First-principles data

We ran r2SCAN+rVV10 on the (001) surface of Sn5Se7 (No. 12) and found that its surface energy is 0.25 J/m². We ran r2SCAN+U on Cu3GaF8 (No. 4) and found that its net moment is 0.17 μB per atom. When Y2Ni2In (Cmmm) is calculated with r2SCAN, the unscreened plasma energy of free electrons is 4.37 eV, the least unscreened plasma energy over polarisations is 2.66 eV, the lowest plasmon is 13.36 eV, the plasmonic quality −ε1/ε2 at 633 nm is 0.30, the sunlight absorbed by an opaque piece is 41 % and the daylight through a 10 nm film is 30 %. We ran r2SCAN on Mn2GaS4 (No. 227) and found that its reflectance (450 nm) is 24 %, its reflectance (550 nm) is 18 %, its reflectance (633 nm) is 8 % and its reflectance (650 nm) is 16 %. When the (10-14) surface of GaCr(BO3)2 (No. 148) (top layer 2 O, then GaCrB2O2) is calculated with r2SCAN+U, the moment within spheres of topmost atoms (Cr) is 2.39 μB. We ran r2SCAN+rVV10 on niobium tetrafluoride (No. 139) (uniaxial [100] strain of -2%) and found that its density of states within about 0.2 eV of the Fermi level is 0.500 states/eV per atom, its energy relative to the unstrained cell is 5.406 meV/atom and its uniaxial stress, positive in tension is -6.817 GPa. When KBaNpS4 (No. 107) is calculated with r2SCAN+rVV10, the energy above hull is 112 meV/atom, the cohesive energy is 4.69 eV/atom, the density is 4.31 g/cm³ and the formation energy with spin-orbit coupling is -1.785 eV/atom. When VSb2O5 (Pnma) is calculated with r2SCAN+U and PBEsol+U, the highest polar longitudinal frequency is 1019 cm-1. When BiSbTe3 (R3m) (at 300 K) is calculated with r2SCAN+rVV10, the median speed (heat carriers along the worst direction) is 0.86 km/s and the median lifetime (heat carriers along the worst direction) is 71 ps. When LaFe9Al2 (No. 127) is calculated with r2SCAN, the electrons per atom (filled shells, La 5d) is 2.6, the band centre from the Fermi level (filled shells, La 5d) is -2.38 eV, the electrons per atom (filled shells, La 4f) is 0.2, the band centre from the Fermi level (filled shells, La 4f) is -1.64 eV, the electrons per atom (filled shells, Fe 3d) is 6.7 and the band centre from the Fermi level (filled shells, Fe 3d) is -2.63 eV. We ran r2SCAN on Zr4CuC2N (No. 166) and found that its states at the Fermi level is 0.50 per eV per atom. We ran r2SCAN+U on CrSnSbO6 (No. 102) and found that its bulk modulus is 217 GPa. When SrGa2P2 (No. 14) is calculated with r2SCAN, the energy above hull is 35 meV/atom, the cohesive energy is 3.62 eV/atom and the density is 4.26 g/cm³. We ran r2SCAN on WMo4Al (No. 12) and found that its bulk modulus is 243 GPa. When Pt4Se3S5 (Pm) is calculated with rev-vdW-DF2, the hole mass (harmonic mean over directions) is 1.135 m_e and the energy of mixing from PtS2 and PtSe2 in the R-3m structure is 5.120 meV/atom. We ran r2SCAN on Mn2Co4GaSi (No. 166) and found that its absorption of a small sphere in water (400 to 700 nm) is 7.8 μm²/μm³ and its absorption of a small sphere in water (700 to 1350 nm) is 6.9 μm²/μm³. When Sc3IrC4 (No. 71) is calculated with r2SCAN, the mean interband ε2 from 800 to 2500 nm is 9.2. When CaAuO2 (No. 12) is calculated with r2SCAN, the mean electron mass is 0.45 electron masses. When LiMnVO4 (No. 63) (temperature: 300, grain: 50, mass of: Li, mass: 63.5) is calculated with Boltzmann equation in PET-OMat, on a structure that the potential relaxed and DFT didn't, with Li's mass set to 63.5, the mean lattice thermal conductivity in grains of 50 nm at 300 K by the Boltzmann equation in a learned potential, with one element's mass changed is 1.96 W/(m K). Experimentally, TcSi (P213) has a density of 7.848 g/cm³ (X-ray). We ran r2SCAN on TcSi (P213) and found that its shear modulus is 108 GPa, its Young's modulus is 282 GPa, its Poisson ratio is 0.31, its density is 7.84 g/cm³, its hydrostatic bulk modulus is 242 GPa and its universal anisotropy index is 0.62. We ran r2SCAN on Ti2P (No. 62) (remark: metallic, and in good metals electrons carry most of the heat) and found that its bulk over shear modulus is 1.75, its longitudinal sound speed is 7.75 km/s, its transverse sound speed is 4.41 km/s, its mean sound speed is 4.90 km/s, its Debye temperature is 596 K and its minimum lattice thermal conductivity is 1.5 W/(m K). When Al2Ga2P2NSb (No. 25) is calculated with PBEsol, the lowest optical phonon at the zone centre (negative if imaginary) is 64.61 cm⁻¹. When CaMg7 (No. 225) is calculated with r2SCAN, the unscreened plasma energy of free electrons is 7.16 eV, the lowest plasmon is 10.44 eV, the plasmonic quality −ε1/ε2 at 633 nm is 4.7, the sunlight absorbed by an opaque piece is 10 %, the daylight through a 10 nm film is 41 % and the mean interband ε2 from 800 to 2500 nm is 28. When a tetragonal Sn(100)/zinc-blende AlSb(110) stack is calculated with r2SCAN+rVV10 with HSE06 band edges (remark: this method failed a lab check: a barrier's change between two metals on one substrate), the electron barrier is 1.14 eV and the hole barrier is 0.42 eV. We ran r2SCAN on La3Co3Ga (Cmcm) and found that its net moment is 0.00 μB per atom. When the point defect Mg(Al) in amorphous zirconium-aluminum-oxygen (18.2 at.% Zr, 18.2 at.% Al and 63.6 at.% O) is calculated with HSE06 (remark: this method missed its lab check; a learned potential made the glass), the standard deviation over sites of the vertical level above valence band (charge 0 to -1) is 0.24 eV. When MgSnBi2 (No. 122) is calculated with r2SCAN+rVV10, the field gradient Vzz (Bi) is -73.4 ×10²¹ V/m², the field gradient's asymmetry (Bi) is 0.60, the quadrupole coupling size (Bi) is 749 MHz and the highest NQR line (Bi) is 121 MHz. We ran HSE06 on La2RhCuAs2O2 (No. 115) and found that its theoretical band gap is 0.00 eV. When BiCuOS (C2221) is calculated with r2SCAN, the elastic constant (C11) is 115 GPa, the elastic constant (C12) is 33.7 GPa, the elastic constant (C13) is 35.9 GPa, the elastic constant (C22) is 107 GPa, the elastic constant (C23) is 29.4 GPa and the elastic constant (C33) is 107 GPa. When the point defect V(Gd)^{0} in GdTa7O19 (No. 188) (Gd-rich regime) is calculated with r2SCAN, the unrelaxed formation energy is 15.79 eV and the change of net moment is -8 μB. When ZnIrF6 (R-3) is calculated with r2SCAN, the volume is 12.4 Å³ per atom. When Y8Rh5C12 (C2/m) is calculated with PBEsol, the superconducting gap is 0.095 meV, the London penetration depth is 110 nm, the coherence length is 550 nm, the Sommerfeld coefficient with phonon enhancement is 18 mJ/(K² mol of formula units), the states of both spins at Fermi level is 0.21 per eV per atom and the plasma energy is 2.3 eV.